{"compound": "Al3BN4", "space_group": "I-42m, No. 121", "method": "r²SCAN", "unit cell volume (Z = 2) [Å³]": 146.9}
{"compound": "ScYGe2", "space_group": "Amm2, No. 38", "method": "MACE-MPA-0 (machine-learned potential)", "unit-cell volume (8 atoms) [Å³]": 170.2, "volume per atom [Å³]": 21.28}